[r²SCAN+rVV10] As1 Ga2 Se4 [P4/nnc, no. 126]: field gradient Vzz (As) = -16.9 ×10²¹ V/m², field gradient's asymmetry (As) = 0.00, quadrupole coupling size (As) = 127 MHz, highest NQR line (As) = 63.4 MHz, field gradient Vzz (Se) = -12.0 ×10²¹ V/m², field gradient's asymmetry (Se) = 0.39
[DFT (r2SCAN)] Fe1 Ga3 Mn2 [Cmce, no. 64]: states at the Fermi level per eV per atom of its element (Mn 3d) = 0.33, states at the Fermi level per eV per atom of its element (Fe 3d) = 0.39, states at the Fermi level per eV per atom of its element (Ga 4s) = 0.008, states at the Fermi level per eV per atom of its element (Ga 4p) = 0.16
[r²SCAN+rVV10 and r²SCAN] IO2F [P212121] (remark: signs depend on the cell's orientation): piezoelectric strain coefficient (d14) = 24.6 pC/N, piezoelectric strain coefficient (d25) = 35.5 pC/N, piezoelectric strain coefficient (d36) = 33.8 pC/N
[hybrid DFT (HSE06)] Au1 C1 Ni3 [Pm-3m, no. 221]: calculated band gap = 0.00 eV
[r²SCAN+rVV10] SnO2 (100) covered by Rb2HgO2 (101), lattice match 3: work of separation = 0.382 J/m², shortest distance across = 2.99 Å, interface dipole = -2.84 eV
[r²SCAN+rVV10] C6H4Br2 [P21/c, no. 14]: nearest neighbours (C–H) = 1.08 Å, nearest neighbours (C–C) = 1.39 Å, nearest neighbours (C–Br) = 1.90 Å
[DFT (r2SCAN)] Al4 C1 N3 Ti8 [P-3m1, no. 164]: reflectance (450 nm) = 51 %, reflectance (550 nm) = 48 %, reflectance (633 nm) = 44 %, reflectance (650 nm) = 43 %
[r²SCAN+rVV10] amorphous In16As7Se55Te22 (remark: a learned potential made the glass; its conductivities tend to be high): Cahill-Pohl minimum thermal conductivity at 300 K = 0.27 W/(m K), Cahill-Pohl minimum thermal conductivity at high temperature = 0.28 W/(m K), longitudinal speed of sound = 2.34 km/s, transverse speed of sound = 1.26 km/s